{"compound": "zinc-blende cadmium oxide", "method": "DFT (LDA)", "unit cell volume [Å³]": 126.1, "number of formula units Z": 4}
{"compound": "chalcopyrite cadmium tin arsenide", "method": "SevenNet-l3i5+D3(BJ) (machine-learned potential)", "unit cell volume (16 atoms) [Å³]": 453.1, "volume per atom [Å³]": 28.32}
{"compound": "orthorhombic ZrRhPdCo", "space_group": "Pmmm, No. 47", "method": "DFT-PBEsol", "unit cell volume (Z = 1) [Å³]": 57.90}
{"compound": "rhombohedral In2TeSe", "space_group": "R3m, No. 160", "method": "PBE+D3", "unit cell volume (hexagonal axes, 12 atoms) [Å³]": 401.9}
{"compound": "Mn3Fe3Ga2", "space_group": "Pmmm", "method": "DFT (r2SCAN)", "unit cell volume (Z = 1) [Å³]": 104.5}
{"compound": "tetragonal Ge2ZrSnO6", "space_group": "P4/mmm, No. 123", "method": "DFT (LDA)", "unit cell volume (10 atoms) [Å³]": 128.1}
{"compound": "MgB2O4", "space_group": "Pbcn", "method": "DFT (r2SCAN)", "unit cell volume [Å³]": 271.0, "number of formula units Z": 4, "volume per atom [Å³]": 9.680}
{"compound": "orthorhombic ThHf4N6", "space_group": "Cmcm, No. 63", "method": "DFT (r2SCAN)", "unit cell volume [Å³]": 557.5, "number of atoms in the cell": 44, "volume per atom [Å³]": 12.67}
{"compound": "Ba4RuZn", "space_group": "R-3m", "method": "DFT (r2SCAN)", "unit cell volume (hexagonal axes) [Å³]": 712.4, "number of formula units Z": 3, "volume per atom [Å³]": 39.58}
{"compound": "Ti2GaO", "space_group": "R3m", "method": "TM", "remark": "doubtful: the cell isn't fully relaxed", "unit cell volume (hexagonal axes, 12 atoms) [Å³]": 152.9}
{"compound": "rhombohedral CaSb2Te4", "space_group": "R-3m, No. 166", "method": "HSEsol", "unit cell volume (hexagonal axes, Z = 3) [Å³]": 669.1, "volume per atom [Å³]": 31.86}
{"compound": "rhombohedral Zr6AlO", "space_group": "R-3, No. 148", "method": "BEEF-vdW", "unit cell volume (hexagonal axes, 24 atoms) [Å³]": 478.6}
{"compound": "trigonal Mn2ZnO6", "space_group": "P-31m, No. 162", "method": "DFT (r2SCAN)", "unit cell volume [Å³]": 86.68, "number of formula units Z": 1}
{"compound": "monoclinic Sr2YAgSe4", "space_group": "P2/m, No. 10", "method": "DFT (LDA)", "unit cell volume (Z = 1) [Å³]": 203.6, "volume per atom [Å³]": 25.45}
{"compound": "orthorhombic Ga4AlP3Sb2", "space_group": "Imm2, No. 44", "method": "DFT (r2SCAN)", "unit cell volume [Å³]": 470.6, "number of atoms in the cell": 20}
{"compound": "rhombohedral BaZn2Ni", "space_group": "R3m, No. 160", "method": "PET-OMat-S (machine-learned potential)", "unit cell volume (hexagonal axes, 12 atoms) [Å³]": 277.8}